Q: What does r2SCAN + spin-orbit coupling give for holes in Gd2S3-type yttrium oxide?
A: The Seebeck coefficient S at T = 900 K and doping concentration 1e+18 cm⁻³ is 846 μV/K, the Seebeck coefficient S at T = 900 K and doping concentration 1e+19 cm⁻³ is 647 μV/K, the Seebeck coefficient S at T = 900 K and doping concentration 1e+20 cm⁻³ is 449 μV/K and the Seebeck coefficient S at T = 900 K and doping concentration 1e+21 cm⁻³ is 250 μV/K.

Q: What does r2SCAN give for ZrHg₃ (Pm3̄m)?
A: The mean net atomic charge of Zr from Bader analysis is 1.55 e and the mean net atomic charge of Hg from Bader analysis is -0.52 e.

Task: estimate the r2SCAN+rVV10 result for ordered SrTe₀.₈Se₀.₂ (I4/mmm) (for T = 300 K).
Answer: frequency at 50% cumulative lattice thermal conductivity 54 cm^-1 and frequency at 90% cumulative lattice thermal conductivity 97 cm^-1

Q: What does r2SCAN give for GaIrO₄ (P2₁/c)?
A: The d_NN(Ir–O) is 1.93 Å and the d_NN(Ga–O) is 1.95 Å.

Task: estimate the r2SCAN+U result for Sr₃VSi₂O₈ (P3̄m1).
Answer: mean net atomic charge of Sr from Bader analysis 1.64 e, mean net atomic charge of V from Bader analysis 1.56 e, mean net atomic charge of Si from Bader analysis 3.30 e and mean net atomic charge of O from Bader analysis -1.63 e

Task: estimate the r2SCAN and r2SCAN+rVV10 result for BiScSe₃ (R3m).
Answer: maximum Pockels coefficient r_max 17.0 pm/V, maximum electro-optic figure of merit n³r 396 pm/V and maximum electro-optic figure of merit n³r/ε (ε along the field) 35.7 pm/V

Q: What does r2SCAN give for Bi6Ti3MoO18 (P1)?
A: The shear elastic modulus is 49.2 GPa, the Young's modulus is 120 GPa, the Poisson's ratio is 0.22, the D_calc is 8.04 g/cm³, the bulk modulus under hydrostatic loading is 70.8 GPa and the universal anisotropy index A^U is 0.69.

Task: estimate the PBEsol result for Cd₄SSe₂Te (I4̄m2).
Answer: calculated E_gap 0.0 eV

Q: What does r2SCAN+rVV10 shifted to the HSE06 gap give for KHS4 (P-1)?
A: The n_∞ is 1.99, the clamped-ion dielectric permittivity ε(∞) is 3.96, the 589 nm refractive index is 2.11, the optical anisotropy Δn in the long-wavelength limit is 0.508, the optical birefringence at 589 nm is 0.675 and the direct absorption onset at α = 1 μm⁻¹ is 2.97 eV.

Task: estimate the r2SCAN result for Sr5(PO4)3(OH) (P63).
Answer: energy above the ground-state hull 0.0 meV/atom, E_coh 5.71 eV atom⁻¹ and D_calc 4.07 g/cm³
When Sr5(PO4)3(OH) (apatite, P63/m) is measured, the density is 4.09 g/cm³ (X-ray density, from lattice parameters).

Q: What does r2SCAN + spin-orbit coupling give for negative charge carriers (e⁻) in SnTe₂S₆ (C2/m) (remark: The undoped crystal's own electrons and holes change the coefficient by 10 μV/K or more up to 10¹⁹ per cm³ at 900 K, and the second set's often at heavier doping and lower temperature too. Those values hang on the gap, and on giving electrons and holes the same relaxation time. r2SCAN usually makes a gap too narrow. HSE06 gives these bands a gap of 1.13 eV)?
A: The Seebeck coefficient S at T = 300 K and doping concentration 1e+18 cm⁻³ is -398 μV/K, the Seebeck coefficient S at T = 300 K and doping concentration 1e+19 cm⁻³ is -213 μV/K, the Seebeck coefficient S at T = 300 K and doping concentration 1e+20 cm⁻³ is -90 μV/K and the Seebeck coefficient S at T = 300 K and doping concentration 1e+21 cm⁻³ is -39 μV/K.

Q: What does r2SCAN shifted to the HSE06 gap give for BaAg₂PbF₈ (I4̄)?
A: The n_∞ is 1.75, the clamped-ion dielectric permittivity ε(∞) is 3.07, the 589 nm refractive index is 1.94, the optical anisotropy Δn in the long-wavelength limit is 0.045, the optical birefringence at 589 nm is 0.055 and the direct absorption onset at α = 1 μm⁻¹ is 2.09 eV.

Task: estimate the r2SCAN result for Co4PtIn5 (P4/mmm).
Answer: ρλ figure of merit along the worst transport axis 33.8 ×10⁻¹⁶ Ω m²

Q: What does r2SCAN give for SrMg₂Ni (Cmcm)?
A: The d_NN(Mg–Ni) is 2.70 Å and the d_NN(Sr–Ni) is 3.17 Å.

Task: estimate the r2SCAN+U result for PuPoO₄ (I4₁/amd).
Answer: J_s 0.58 T

Q: What does r2SCAN give for SrBi₆O₄(PO₄)₄ (P1̄)?
A: The elastic tensor component C24 is -1.6 GPa, the elastic tensor component C25 is 4.7 GPa, the elastic tensor component C26 is -4.5 GPa, the elastic tensor component C34 is -0.5 GPa, the elastic tensor component C35 is -2.9 GPa and the elastic tensor component C36 is 7.3 GPa.

Task: estimate the r2SCAN with HSE06 band edges result for Pdᵢ in Ca₂PdO₄ (Pbam).
Answer: (2+/+) CTL above the VBM 0.70 eV, (2+/+) CTL below the CBM 1.74 eV, (+/0) CTL above the VBM 1.47 eV and donor ionization energy (+/0) 0.97 eV

Q: What does r2SCAN give for MnNi₅As (P4/mmm)?
A: The ε_2 at 3 eV excluding the intraband (Drude) term is 12 and the ε_2 at 5 eV excluding the intraband (Drude) term is 6.9.

Q: What does r2SCAN give for Hf₃Zr₂Ge₃ (P6₃/mcm)?
A: The magnitude of e²qQ/h at the Zr site is 17.6 MHz, the Zr NQR frequency ν_NQR (highest line) is 5.27 MHz, the principal EFG component V_zz at the Ge site is 7.20 ×10²¹ V/m², the EFG asymmetry parameter η at the Ge site is 0.91, the magnitude of e²qQ/h at the Ge site is 34.1 MHz and the Ge NQR frequency ν_NQR (highest line) is 5.29 MHz.

Q: What does r2SCAN+rVV10 give for amorphous (In₂O₃)₀.₄₈₁(WO₃)₀.₂₆₇(GeO₂)₀.₁₆₃(SiO₂)₀.₀₈₉ (remark: a learned potential made the glass; this method failed its lab check; its conductivities tend to be low)?
A: The Allen-Feldman thermal conductivity at 300 K is 0.620 W/(m·K) and the heat diffusivity at 300 K is 0.271 mm²/s.

Q: What does r2SCAN give for Ta₂CrFe (P4/mmm)?
A: The d_NN(Ta–Cr) is 2.65 Å and the d_NN(Ta–Fe) is 2.65 Å.

Task: estimate the PBEsol result for Ti₂CuPd₅ (I4/mmm).
Answer: spin polarization near the Fermi level 46.81 % and maximum local spin moment 0.362 Bohr magnetons

Q: What does r2SCAN+rVV10 with HSE06 band edges give for an IrO₂(100) contact on SiC₂N₄(110), fit 2 (remark: this method failed a lab check: a barrier's change between two metals on one substrate)?
A: The φ_Bn is 3.41 eV and the φ_Bp is 2.15 eV.

Q: What does r2SCAN give for SrIr₂Ge₂ (I4/mmm)?
A: The orbital-resolved DOS at E_F for Sr 4d (eV⁻¹ per Sr atom) is 0.18, the orbital-resolved DOS at E_F for Ir 5d (eV⁻¹ per Ir atom) is 0.23, the orbital-resolved DOS at E_F for Ge 4s (eV⁻¹ per Ge atom) is 0.033 and the orbital-resolved DOS at E_F for Ge 4p (eV⁻¹ per Ge atom) is 0.16.

Task: estimate the r2SCAN+rVV10 result for amorphous In₁₄Ge₂₉Te₁₇Se₄₀ (remark: a learned potential made the glass; this method failed its lab check; its conductivities tend to be low).
Answer: Allen-Feldman thermal conductivity at 300 K 0.170 W/(m·K) and heat diffusivity at 300 K 0.125 mm²/s

Task: estimate the r2SCAN+rVV10 result for CoCrSe4 (P2/m).
Answer: shear elastic modulus 21.2 GPa, Young's modulus 56.3 GPa, Poisson's ratio 0.33, D_calc 6.20 g/cm³, bulk modulus under hydrostatic loading 50.4 GPa and universal anisotropy index A^U 1.7

Q: What does PBEsol give for Pt9Cd2In (P-3m1)?
A: The volume is 16 A^3/atom.

Task: estimate the r2SCAN result for Co₄Pd₃ (I4/mmm) (remark: metallic, and in good metals electrons carry most of the heat).
Answer: electronic thermal conductivity at 300 K from the Wiedemann–Franz law (PBEsol) 200 W/(m·K), Pugh's ratio B/G 2.33, longitudinal speed of sound 5.41 km s⁻¹, transverse acoustic velocity 2.83 km s⁻¹, v_m 3.16 km s⁻¹, Debye temperature θ_D 404 K and lower limit of lattice thermal conductivity 1.1 W/(m·K)

Task: estimate the r2SCAN with HSE06 band edges result for V_Sb in Li₃DySb₂ (P3̄m1) (at the defect's most favorable μ limit) (remark: further charges may be stable).
Answer: energy of defect formation with the Fermi level at the gap centre 0.76 eV

Q: What does r2SCAN give for Rh₂ZnSn₂ (P4/mbm)?
A: The absorption cross section per particle volume (C_abs/V) for a small sphere immersed in water, 400 to 700 nm is 17 μm²/μm³ and the absorption cross section per particle volume (C_abs/V) for a small sphere immersed in water, 700 to 1350 nm is 5.9 μm²/μm³.

Task: estimate the PBEsol result for LaLu₂Zn (P4mm).
Answer: electronic DOS in a window of about ±0.2 eV centered on the Fermi energy 1.074 states/eV per atom, Fermi-surface average of v_F 2.894 10⁵ m/s, arithmetic mean of the Voigt and Reuss shear moduli 29.26 GPa, Hill Young's modulus E_H 73.13 GPa, C11 85.23 GPa and C12 21.39 GPa

Task: estimate the RPBE result for PbFeO(BO₃) (Pnma) (remark: in its own antiferromagnetic order).
Answer: magnetization M 0.0 Bohr magnetons per atom